Al2Se3 in No. 9, selenium antisite on the aluminum site, on the 4a site, fractional coordinates 0.03, 0.25, 0.5 by DD-RSH-CAM -> transition level ε(+3/+1) measured from the VBM 0.64 eV, transition level ε(+3/+1) measured down from the CBM 2.83 eV, transition level ε(+1/0) measured from the VBM 0.78 eV, transition level ε(+1/0) measured down from the CBM 2.69 eV, transition level ε(0/-1) measured from the VBM 1.02 eV, transition level ε(0/-1) measured down from the CBM 2.44 eV
CeLaO2Br2 in No. 99 by r2SCAN+rVV10 shifted to the HSE06 gap -> RI (long-wavelength limit) 1.95, electronic dielectric constant 3.79, RI at 589 nm 1.97, long-wavelength birefringence 0.040, birefringence at 589 nm 0.042, Abbe no. 52
Al4CdSb4S in No. 160, fluorine substitutional on sulfur by HSE06 -> transition level ε(+1/-1) measured from the VBM 1.07 eV, transition level ε(+1/-1) measured down from the CBM 0.28 eV
CsScMnI6 in P312, +3% biaxial strain in the (0001) plane, other dimensions held by PBEsol+DMFT -> largest persistent d-electron local moment in the paramagnet 4.857 μB, highest instantaneous on-site magnetic moment of the d electrons 4.872 μB